formula; space group; system; method; remark; formation energy with Fermi level in mid gap [eV]
rhombohedral ordered ZnTe0.5Se0.5; No. 160; tellurium on the selenium site (Te(Se)), growth conditions most conducive to defect formation; r²SCAN+rVV10 with HSE06 band edges; Its formation energy is below zero at every Fermi level, so either the crystal takes up this defect in bulk, or a competing phase that would limit it isn't listed; -0.18
MgZn7O8; P3m1; Al on Mg's site, in the growth that favours it most; r²SCAN with HSE06 band edges; -; -1.10
O3-RhNaO2; -; magnesium replacing sodium (Mg(Na)), growth conditions most conducive to defect formation; r²SCAN with HSE06 band edges; further charges may be stable; 1.52
defect chalcopyrite Ga2ZnTe4; -; silicon replacing gallium (Si(Ga)), Wyckoff position 2b at (0, 0, 0.5), most favourable chemical potential limit for the defect; r²SCAN+rVV10 with HSE06 band edges; -; 0.67
SrNiF6; R-3m; Ni vacancy, in the growth that favours it most; r²SCAN with HSE06 band edges; further charges may be stable; 6.20
kyawthuite (BiSbO4); No. 15; antimony self-interstitial (Sb(i)), growth conditions most conducive to defect formation; r²SCAN with HSE06 band edges; further charges may be stable; 2.00
orthorhombic C8H6Cl2O4; No. 62; vacancy on the oxygen sublattice (V(O)), Wyckoff 8d, x = 0.1, y = 0.1, z = 0.12, at equilibrium with the competing phases the host would decompose into; r²SCAN+rVV10 with HSE06 band edges; Its formation energy is below zero at every Fermi level, so either the crystal takes up this defect in bulk, or a competing phase that would limit it isn't listed; -0.79
monoclinic InSiTe3; No. 12; nitrogen replacing tellurium (N(Te)), lattice site 8j, frac. coords. 0.24 0.17 0.74, grown under conditions where the defect forms most readily; r²SCAN+rVV10 with HSE06 band edges; -; 3.44
monoclinic ordered In0.125Ga0.875N; No. 8; oxygen replacing nitrogen (O(N)), Wyckoff position 2a at (0.27, 0, 0.67), chemical potentials set by the host's decomposition phases; r²SCAN with HSE06 band edges; further charges may be stable; 0.21
orthorhombic MgSrGe; No. 62; lithium replacing strontium (Li(Sr)), growth conditions most conducive to defect formation; r²SCAN with HSE06 band edges; -; 0.34
CdI2-type ZrSe2; -; vacancy on the selenium sublattice (V(Se)), growth conditions most conducive to defect formation; r²SCAN+rVV10 with HSE06 band edges; further charges may be stable; 1.43
stibnite Sb2S3; No. 62; tellurium replacing antimony (Te(Sb)), Wyckoff position 4c at (0.03, 0.25, 0.17), growth conditions giving the defect its lowest formation energy; r²SCAN+rVV10 with HSE06 band edges; -; 0.40
monoclinic HgCu2GeTe2Se2; No. 5; nitrogen replacing selenium (N(Se)), growth conditions most conducive to defect formation; r²SCAN+rVV10 with HSE06 band edges; -; 2.65
La3SbO3; C2/m; Mg on La's site, site 4i at 0.13 0 0.9, in the growth that favours it most; r²SCAN with HSE06 band edges; further charges may be stable; 0.89
8H-ZnS; No. 186; vacancy on the zinc sublattice (V(Zn)), 2b position, (x, y, z) = (1/3, 2/3, 0.12), growth chemical potentials giving the defect its lowest E_form; r²SCAN with HSE06 band edges; further charges may be stable; 1.10
monoclinic CdAg2SiSe3S; No. 8; vacancy on the cadmium sublattice (V(Cd)), growth conditions most conducive to defect formation; r²SCAN+rVV10 with HSE06 band edges; further charges may be stable; 0.56
tetragonal Nd4Na5Si4O16F; No. 82; magnesium replacing sodium (Mg(Na)), 8g position, fractional coordinates 0.09, 0.39, 0.48, growth environment where the defect forms most readily; r²SCAN with HSE06 band edges; further charges may be stable; 0.09
monoclinic TiCu2Se3; No. 12; fluorine replacing selenium (F(Se)), Wyckoff position 4i (0.09, 0, 0.84), at the chemical potential limit that most favours the defect; r²SCAN with HSE06 band edges; further charges may be stable; 1.54
monoclinic ordered HgGeAs0.5P1.5; No. 5; lithium replacing mercury (Li(Hg)), growth conditions most conducive to defect formation; r²SCAN with HSE06 band edges; -; 0.50
hexagonal Y2O2S; No. 164; fluorine replacing oxygen (F(O)), growth conditions most conducive to defect formation; r²SCAN with HSE06 band edges; -; -1.04
GeSiS3; P21/c; P on Si's site, in the growth that favours it most; r²SCAN+rVV10 with HSE06 band edges; -; 1.22
monoclinic Ca3Ge2As4; No. 14; silicon replacing arsenic (Si(As)), site 4e, (x, y, z) = (0.49, 0.2, 0.77), μ limit with the lowest defect E_form; r²SCAN with HSE06 band edges; -; 1.33
CsNaTiO3; Cmcm; Mg on Na's site, in the growth that favours it most; r²SCAN with HSE06 band edges; further charges may be stable; -0.37
Tb3CuSnS7; P63; Al on Sn's site, in the growth that favours it most; r²SCAN with HSE06 band edges; further charges may be stable; 0.08